According to r2SCAN+DMFT at 600 K with a fixed double counting, tetragonal KLi2BaNb2As4 (space group P-4m2, no. 115) (double counting: fixed, bands: r2scan, kelvin: 600) has a percentage of magnetic-ion-derived states at the poorer edge of the DMFT gap E_g, reported as 0 if E_g is zero or set by a wide band of 0.00 %.